At the r²SCAN level, hexagonal Y2MnRu3 (space group P63/mmc, hexagonal) shows an yttrium electric field gradient (Vzz) of 0.47 ×10²¹ V/m², an electric field gradient asymmetry η at the yttrium nucleus of 0.00, a manganese electric field gradient (Vzz) of -4.96 ×10²¹ V/m², an electric field gradient asymmetry η at the manganese nucleus of 0.00, a magnitude of e²qQ/h at the Mn site of 39.6 MHz and a maximum manganese nuclear quadrupole resonance (NQR) frequency of 11.9 MHz.
At the r2SCAN+rVV10 level, orthorhombic FrInTe (space group Cmcm, orthorhombic) shows a francium electric field gradient (Vzz) of -6.62 ×10²¹ V/m², an electric field gradient asymmetry η at the francium nucleus of 0.04, an indium electric field gradient (Vzz) of -13.1 ×10²¹ V/m², an electric field gradient asymmetry η at the indium nucleus of 0.48, a magnitude of e²qQ/h at the In site of 244 MHz and a maximum indium nuclear quadrupole resonance (NQR) frequency of 39.9 MHz.